Simulation summary

CuAsSe4 (I-4) by PET-OMAD-S (machine-learned potential) => energy relative to the C2/m phase 154.4 meV/atom